First-principles data

Formula, Symmetry, Case, Theory, Remark, Result
K2Cd2O3, P21/c, -, r²SCAN + SOC, "The undoped crystal's own electrons and holes change the coefficient by 10 μV/K or more up to 10¹⁸ per cm³ at 900 K, and the second set's often at heavier doping and lower temperature too. Those values hang on the gap, and on giving electrons and holes the same relaxation time. r2SCAN usually makes a gap too narrow. HSE06 gives these bands a gap of 1.93 eV", "Seebeck coefficient S (undoped, DOS scattering, 600 K) -888 μV/K; Seebeck coefficient S (undoped, DOS scattering, 900 K) -574 μV/K"
MnNi8Al2, C2/m, -, DFT (r2SCAN), -, Ni–Al nearest-neighbor distance 2.41 Å; NN Ni–Ni separation 2.41 Å; Mn–Ni nearest-neighbor distance 2.46 Å
CuAg4Ga4, I4/mmm, -, DFT (r2SCAN), -, cell volume per atom 16.3 Å3/atom
La2Au3ZnGa4, P-4m2, -, DFT (r2SCAN), -, V_zz(La) 6.41 ×10²¹ V/m²; electric field gradient asymmetry η at the lanthanum nucleus 0.20; magnitude of e²qQ/h at the La site 31.9 MHz; highest ν_NQR(La) 6.81 MHz; V_zz(Zn) -3.62 ×10²¹ V/m²; electric field gradient asymmetry η at the zinc nucleus 0.00
Zr6CrBi2, P-62m, -, r²SCAN + SOC, -, magnetic anisotropy constant K 0.11 MJ/m³; magnetocrystalline anisotropy (MCA) 0.14 meV per magnetic atom; magnetic polarization J (spin only) 0.16 T
Rb2TeO2F4, I4/m, -, DFT (r2SCAN), -, static dielectric constant 4.9
Sm3FeAlS7, P63, -, r²SCAN shifted to the HSE06 gap, -, refractive index extrapolated to infinite wavelength 2.39; ion-clamped dielectric constant 5.70; refractive index at 589 nm 2.48; Δn(λ → ∞) 0.031; birefringence (λ = 589 nm) 0.049; photon energy hν at the 1 per micron onset of direct absorption 2.90 eV
MgZnS2, Cm, -, DFT (r2SCAN), -, phonon cutoff frequency 418 cm^-1; maximum ω_LO(Γ) 418 cm^-1; phonon band center 231 cm^-1; Debye temperature from the mean phonon frequency 443 K; zero-point energy 42.9 meV/atom
W2Mo2SeTe7, P3m1, -1% [1-100] uniaxial strain, r²SCAN+rVV10, -, average strain perpendicular to the loading direction 0.212 %
(001) Ba2HfZrN4 surface, Pmma, -, DFT (r2SCAN), -, non-dissociative CH4 adsorption energy with the r2SCAN functional -0.13 eV
BiSc8S4, I4/m, -, DFT (r2SCAN), -, electron occupation of the 6s subshell per bismuth atom 1.7; barycentre of the filled part of the Bi 6s band referenced to the Fermi energy -11.49 eV; electron occupation of the 6p subshell per bismuth atom 3.9; barycentre of the filled part of the Bi 6p band referenced to the Fermi energy -3.17 eV; electron occupation of the 3d subshell per scandium atom 2.0; barycentre of the filled part of the Sc 3d band referenced to the Fermi energy -2.09 eV
Ta2Ge, I4/mmm, (001) surface, DFT (r2SCAN), -, work function 4.87 eV
In2AlP3, I-4m2, -, DFT (r2SCAN), -, B_0 75 GPa
MgRhZn, Amm2, +3% biaxial strain in the (100) plane, DFT (r2SCAN), -, longest Zn–neighbour distance in the first coordination sphere 3.187 Å; ε_zz (z normal to the (100) plane) -2.169 %
corundum-type Mg4Ta2O9, P-3c1, -, DFT (r2SCAN), -, vibrational Helmholtz energy A_vib at 50 K 73 meV/atom; vibrational Helmholtz energy A_vib at 100 K 72 meV/atom; vibrational Helmholtz energy A_vib at 200 K 65 meV/atom; vibrational Helmholtz energy A_vib at 298 K 52 meV/atom; vibrational Helmholtz energy A_vib at 600 K -24 meV/atom; vibrational Helmholtz energy A_vib at 1000 K -180 meV/atom
YGaO3, C2/c, "(110) surface, ending in O over Y", DFT (r2SCAN), -, energy of occupied surface states above the valence band maximum 0.61 eV; mean of the two principal surface stresses (tension positive) 1.7 N/m